Crystal; Space group; System; Method; Result; expt.
BaLaTi₂N₅; P4/mmm; on the lattice of BaLaTi2O5; DFT-r2SCAN; "density of states within about 0.2 eV of the Fermi energy 0.597 states/eV per atom; Voigt–Reuss–Hill shear modulus 82.91 GPa; E_VRH 217.2 GPa; elastic constant C11 318.3 GPa; elastic constant C12 155.7 GPa; elastic constant C13 126.6 GPa"; -
BeCu₂GeTe₄; I-4; -; PBEsol0; mean atomic volume 24.8 Å3/atom; -
HfNCl; R-3m; -; r2SCAN+rVV10; constant-volume specific heat capacity at 298 K 0.263 J g⁻¹ K⁻¹; -
NaMnGeF₅; C2/c; -; r2SCAN+U; "nearest-neighbour bond length d(Ge–F) 1.90 Å; nearest-neighbour bond length d(Mn–F) 2.14 Å; nearest-neighbour bond length d(Na–F) 2.22 Å"; -
Hf₃MoB₄; Pm; -; DFT-r2SCAN; formation energy from the elements -0.77 eV atom⁻¹; -
Ti₆Rh₅Pt; Immm; -; DFT-r2SCAN; resistivity × MFP, worst axis 13.2 ×10⁻¹⁶ Ω m²; -
Hf₃Ru₂Cu; P4/mmm; -; DFT-PBEsol; formation energy from the elements -0.54 eV atom⁻¹; -
Cd₃PCl₃; Pnma; -; r2SCAN+rVV10 shifted to the HSE06 gap; "long-wavelength refractive index 2.13; electronic contribution to the dielectric constant 4.52; refractive index n (λ = 589 nm) 2.23; long-wavelength Δn 0.059; optical anisotropy Δn (589 nm) 0.064; ν_d 15"; -
C₁₂H₁₂BiCl₃N₂; P-1; -; r2SCAN+rVV10 shifted to the HSE06 gap; "direct absorption edge (α = 1 μm⁻¹) 4.47 eV; calculated excess of the optical onset over the energy gap 0.17 eV; direct absorption edge (α = 10 μm⁻¹) 5.17 eV; direct absorption coefficient at 589 nm 0.00 per μm; η_max of an ideal 0.5 μm thick solar cell (direct transitions only) 0.0 %"; -
Ti₄N; P2/m; -; DFT-r2SCAN; formation energy from the elements -0.85 eV atom⁻¹; -
dialuminum tritelluride (Al₂Te₃); Cc; -; PET-OMat-S (machine-learned potential); formation energy from the elements -0.44 eV atom⁻¹; Al2Te3 (phase not stated): formation enthalpy -0.6612 eV/atom
DySc₄; I4/mmm; -; MACE-MPA-0 (machine-learned potential); lowest zone-center optical phonon frequency (negative if imaginary) 79.28 cm^-1; -